DFT results

At the DFT (r2SCAN) level, Nd(HF)(BF₄)₂F (space group P2₁/m, monoclinic) shows a 5d-projected electron count per Nd site in the occupied bands of 0.9, a centroid of the occupied Nd 5d PDOS (E_VBM = 0) of -2.82 eV, a 2p-projected electron count per B site in the occupied bands of 0.8, a centroid of the occupied B 2p PDOS (E_VBM = 0) of -4.64 eV, a 1s-projected electron count per H site in the occupied bands of 0.3 and a centroid of the occupied H 1s PDOS (E_VBM = 0) of -5.86 eV.
At the DFT (r2SCAN) level, Fr₂NaAu₂ (space group C2/c, monoclinic) shows a 5d-projected electron count per Au site in the occupied bands of 9.9 and a barycentre of the filled part of the Au 5d band referenced to the Fermi energy of -4.01 eV.
At the DFT (r2SCAN) level, Sc6Si2PSe3 (space group C2/m) shows a 3d-projected electron count per Sc site in the occupied bands of 1.8, a barycentre of the filled part of the Sc 3d band referenced to the Fermi energy of -2.80 eV, a 3p-projected electron count per Si site in the occupied bands of 3.4, a barycentre of the filled part of the Si 3p band referenced to the Fermi energy of -1.94 eV, a 3p-projected electron count per P site in the occupied bands of 4.1 and a barycentre of the filled part of the P 3p band referenced to the Fermi energy of -3.31 eV.
According to DFT (r2SCAN), RbAgRe2O8 (space group C2/m) has a 4p-projected electron count per Rb site in the occupied bands of 6.0, a centroid of the occupied Rb 4p PDOS (E_VBM = 0) of -8.94 eV, a 4d-projected electron count per Ag site in the occupied bands of 9.9, a centroid of the occupied Ag 4d PDOS (E_VBM = 0) of -1.09 eV, a 5d-projected electron count per Re site in the occupied bands of 3.9 and a centroid of the occupied Re 5d PDOS (E_VBM = 0) of -5.33 eV.